Within r2SCAN meta-GGA, Au<sub>2</sub>AgF<sub>8</sub> [C2] is found to have a mass density of 6.61 g/cm³.
Within r2SCAN meta-GGA, SnCoY [Pnma] is found to have a mass density of 7.00 g/cm³, an energy above the lowest-energy combination of other phases of 66 meV per atom, a cohesive energy of the solid of 4.54 eV atom⁻¹ and a Fermi-level density of states of 0.53 per eV per atom.
Na$_7$ScSe$_2$ [No. 166] was studied in r2SCAN meta-GGA, where its mass density equals 1.83 g/cm³, its energy above the lowest-energy combination of other phases equals 52 meV per atom, its cohesive energy of the solid equals 2.38 eV atom⁻¹ and its Fermi-level density of states equals 0.38 per eV per atom.
Al2S3 [C2/m] (no spin) was studied in r2SCAN+rVV10, where its mass density equals 2.67 g/cm³ and its cohesive energy of the solid equals 4.57 eV atom⁻¹. Measurements on Al2S3 (P61) find a cohesive energy of 4.59 eV per atom (heats of formation). Measurements on Al2S3 (γ, ordered-vacancy wurtzite type, trigonal) find a density of 2.36 g/cm³.
Within r2SCAN meta-GGA, CrScFeYN<sub>4</sub> [P2<sub>1</sub>2<sub>1</sub>2] is found to have a mass density of 5.59 g/cm³, an energy above the lowest-energy combination of other phases of 121 meV per atom and a cohesive energy of the solid of 5.61 eV atom⁻¹.
Ge<sub>3</sub>As<sub>6</sub>S [Cm] was studied in r2SCAN+rVV10, where its mass density equals 4.63 g/cm³, its energy above the lowest-energy combination of other phases equals 18 meV per atom and its cohesive energy of the solid equals 3.46 eV atom⁻¹.
Within r2SCAN+U, SnCrAsO<sub>6</sub> [P4<sub>2</sub>nm] is found to have a mass density of 6.10 g/cm³ and an energy above the lowest-energy combination of other phases of 28 meV per atom.
Within r2SCAN+rVV10, a-As-S-Te-Ge (28 at.% S, 21 at.% Te and 19 at.% Ge, balance As) (remark: a learned potential made the glass) is found to have a ρ of 4.291 g/cm³, an elastic modulus (E) of 21.276 GPa, an average number of nearest neighbors per atom of 2.713, a mean bond distance of 2.442 Å and an energy of formation ΔE<sub>f</sub> of -0.051 eV atom⁻¹.
Within r2SCAN+rVV10, a-Al-Sc-O (cation ratio Al:Sc = 50:50) (remark: a learned potential made the glass) is found to have a ρ of 3.46 g/cm³.
Sr<sub>5</sub>BaAs<sub>3</sub> [R-3] was studied in r2SCAN meta-GGA, where its mass density equals 4.28 g/cm³, its energy above the lowest-energy combination of other phases equals 23 meV per atom, its cohesive energy of the solid equals 3.29 eV atom⁻¹ and its Fermi-level density of states equals 0.15 per eV per atom.
Within r2SCAN+U, FeCu<sub>2</sub>F<sub>6</sub> [P2<sub>1</sub>/c] is found to have a mass density of 4.72 g/cm³ and an energy above the lowest-energy combination of other phases of 25 meV per atom.
Within r2SCAN meta-GGA, tungsten pentoxide [P-1] is found to have a mass density of 9.14 g/cm³, a cohesive energy of the solid of 6.52 eV atom⁻¹ and a Fermi-level density of states of 0.177 per eV per atom.